When BaKBiTe3 (P21/m) is calculated with r2SCAN meta-GGA, the ⟨d⟩ from the K site to its 6 NNs is 3.577 Å.